Calculated properties

Task: estimate the r²SCAN+rVV10 result for CoCuC8N12 [Cmmm] (remark: not the ground state; doubtful).
Answer: M_tot per f.u. 2.00 μB

Q: What does r²SCAN give for Li4Cu3 [P6/mmm]?
A: The M_tot per f.u. is 0.00 μB.

Q: What does r²SCAN+U give for BaMnFeF7 [Cc]?
A: The M_tot per f.u. is 0.00 μB.

Q: What does r²SCAN give for HfTiNbSnB5 [P-6m2]?
A: The M_tot per f.u. is 0.00 μB.

Task: estimate the r²SCAN result for Y2BiGaO6 [Cmc2_1].
Answer: M_tot per f.u. 0.00 μB

Task: estimate the revTPSS result for LaRu2BiO6 [R32] (remark: another spin order may be lower).
Answer: M_tot per f.u. 2.03 μB

Q: What does PBEsol+U+SOC give for Li3UO4 [I4/mmm] (remark: other calculations of this phase find no net moment)?
A: The M_tot per f.u. is 0.79 μB.

Q: What does r²SCAN give for MnCo3B4 [Pm]?
A: The M_tot per f.u. is 2.26 μB.

Q: What does rev-vdW-DF2 give for AlPS4 [I222]?
A: The M_tot per f.u. is 0.00 μB.

Q: What does r²SCAN+rVV10 give for NiAsP [Pmn2_1]?
A: The M_tot per f.u. is 0.00 μB.

Q: What does r²SCAN+rVV10 give for Y3BiSe6 [Pm]?
A: The M_tot per f.u. is 0.00 μB.

Task: estimate the LDA result for SrCa2Be2ZnSi3 [Cmcm].
Answer: M_tot per f.u. 0.00 μB

Q: What does LDA give for Cu2Sb-type Mn2Sb (remark: not the ground state)?
A: The M_tot per f.u. is 6.44 μB.

Task: estimate the r²SCAN result for HfZrN2 [P4/mmm].
Answer: M_tot per f.u. 0.00 μB

Q: What does r²SCAN give for FeGaAlSe4 [I-4]?
A: The M_tot per f.u. is 0.00 μB.

Q: What does r²SCAN give for Ba6SnSbN2 [P-6m2]?
A: The M_tot per f.u. is 0.87 μB.